Simulation summary

compound & space group & system & method & result & expt. \\
\hline
Sc5Co4Sn & P4/mmm, #123 & - & PBEsol+DMFT & Sommerfeld parameter γ 16.94 mJ/(mol K²) & - \\
Ta6VW & I4/mmm & - & r2SCAN & energy above hull (E_hull) 37 meV/atom; cohesive energy 7.58 eV per atom; density of states at the Fermi energy 0.89 per eV per atom; unenhanced Sommerfeld coefficient γ 16.80 mJ/(mol K²); D_calc 15.83 g/cm^3; ΔHf (incl. SOC) -0.032 eV per atom & - \\
hcp Ni & P6_3/mmc, #194 & +3% shear strain between [1-100] and [11-20] & PBEsol+DMFT & Sommerfeld parameter γ 28.20 mJ/(mol K²) & unstrained Ni (phase not stated): Sommerfeld coefficient 7.3 mJ/(mol K²) (1 to 19 K) \\
Ba2Ge2Si & C2/m, #12 & - & r2SCAN & energy above hull (E_hull) 66 meV/atom; cohesive energy 3.85 eV per atom; density of states at the Fermi energy 0.33 per eV per atom; unenhanced Sommerfeld coefficient γ 3.90 mJ/(mol K²); D_calc 4.96 g/cm^3 & - \\